Simulation summary

PBEsol run on MnPt4Fe5 in P4/m (remark: another spin order may be lower) finished: magnetic moment per formula unit = 19.00 μB
r2SCAN+rVV10 run on MnTiTe4 in C2/m finished: magnetic moment per formula unit = 3.4 μB
r²SCAN run on Al12Li in I4/mmm finished: magnetic moment per formula unit = 0.00 μB
PBE run on CoTi2As2 in Pn-3m finished: magnetic moment per formula unit = 0.00 μB
r²SCAN run on BiSnTl in Imm2 finished: magnetic moment per formula unit = 0.00 μB
SCAN+rVV10 run on IrMn2O4 in P2/m (remark: another spin order may be lower) finished: magnetic moment per formula unit = 9.00 μB
PBEsol run on Nb2MgO4 in Pbcn finished: magnetic moment per formula unit = 0.00 μB
r²SCAN run on Pd3OsRe4 in P-6m2 finished: magnetic moment per formula unit = 0.00 μB
r²SCAN run on ThY in R-3m finished: magnetic moment per formula unit = 0.00 μB
r2SCAN+U run on MoFe2Li2O5 in P21 finished: magnetic moment per formula unit = 0.00 μB
r2SCAN+U+rVV10 run on MnCu2Cs3Br8 in P-3m1 finished: magnetic moment per formula unit = 4.00 μB
PBEsol run on Ru3CrLa2P4 in P-4m2 (remark: another spin order may be lower) finished: magnetic moment per formula unit = 2.37 μB